We ran r²SCAN on Mg3Au4In4 in Immm and found that its energy width ΔE of the hyperbolic window is 0.00 eV and its interband ε2 averaged over 800–2500 nm is 65.